First-principles data

Formula  Symmetry  Functional  Result
C<sub>4</sub>O<sub>2</sub>S<sub>4</sub>  No. 14  HSE06+D3  volume of the unit cell 359.8 Å³; number of formula units Z 2; volume per atom 17.99 Å³
N2O3  P212121  r²SCAN+rVV10  volume of the conventional unit cell 263.6 Å³; number of atoms in the cell 20
Pt<sub>2</sub>MgCoO<sub>4</sub>  No. 10  PBEsol  unit-cell volume 84.05 Å³; number of atoms in the cell 8
Mg4As2Se  P-6m2  optB88-vdW  volume of the conventional unit cell 198.5 Å³; number of formula units Z 1
ScTiGeN  No. 164  PBEsol  volume of the unit cell 109.5 Å³; number of atoms in the cell 8; volume per atom 13.69 Å³
InGa<sub>3</sub>N<sub>4</sub>  No. 31  r2SCAN  volume of the conventional unit cell 197.0 Å³; number of atoms in the cell 16; volume per atom 12.31 Å³
α-CTa<sub>2</sub>  -  PBEsol  cell volume (Z = 1) 40.89 Å³
NiPtGeO<sub>5</sub>  No. 2  r²SCAN+U  volume of the conventional unit cell (32 atoms) 356.5 Å³
Bi<sub>2</sub>Zr<sub>9</sub>N<sub>6</sub>  No. 189  r2SCAN  cell volume (17 atoms) 277.3 Å³; volume per atom 16.31 Å³
Nb<sub>4</sub>Ge<sub>3</sub>  No. 15  r2SCAN  unit cell volume 1872 Å³; number of formula units Z 16
YSc<sub>3</sub>In<sub>2</sub>P<sub>5</sub>N  No. 12  PBEsol  unit cell volume 446.2 Å³; number of atoms in the cell 24
MgCd<sub>5</sub>Se<sub>6</sub>  No. 21  PBEsol+D3(BJ)  cell volume V (Z = 2) 660.6 Å³